1. β-mercury tetraborate: DFT (r2SCAN) barrier height for polarisation switching, upper bound 213 meV per atom, upper limit on the depth of the polar energy well 89.2 meV per atom, upper limit on the intrinsic ferroelectric switching field Esw 96.2 MV/cm, energy difference ΔE (non-polar reference minus polar structure) 89.2 meV per atom
2. SrLaCuGaO5 [Cm]: DFT (r2SCAN) barrier height for polarisation switching, upper bound 171 meV per atom, upper limit on the depth of the polar energy well 171 meV per atom, upper limit on the intrinsic ferroelectric switching field Esw 93.8 MV/cm, energy difference ΔE (non-polar reference minus polar structure) 171 meV per atom
3. La4VOSe6 [P63mc]: DFT (r2SCAN) barrier height for polarisation switching, upper bound 141 meV per atom, upper limit on the depth of the polar energy well 141 meV per atom, upper limit on the intrinsic ferroelectric switching field Esw 126 MV/cm, energy difference ΔE (non-polar reference minus polar structure) 141 meV per atom
4. TeO2 (tellurium dioxide) [Ima2]: DFT (r2SCAN) barrier height for polarisation switching, upper bound 198 meV per atom, upper limit on the depth of the polar energy well 79.9 meV per atom, energy difference ΔE (non-polar reference minus polar structure) 198 meV per atom
5. FeO6Sc2V [P1]: r2SCAN+U barrier height for polarisation switching, upper bound 153 meV per atom
6. Ca4Hf4O11 [Pm]: DFT (r2SCAN) barrier height for polarisation switching, upper bound 50.5 meV per atom, upper limit on the depth of the polar energy well 50.5 meV per atom, upper limit on the intrinsic ferroelectric switching field Esw 216 MV/cm, energy difference ΔE (non-polar reference minus polar structure) 50.5 meV per atom
7. C5A3 (pentacalcium trialuminate): DFT (r2SCAN) barrier height for polarisation switching, upper bound 301 meV per atom, upper limit on the depth of the polar energy well 99.9 meV per atom, energy difference ΔE (non-polar reference minus polar structure) 99.9 meV per atom